MACE-MPA-0 (machine-learned potential) predicts that Ba<sub>3</sub>Ti<sub>2</sub>O<sub>7</sub> in Imm2 has a conventional cell volume of 356.3 Å³ and a number of formula units Z of 2.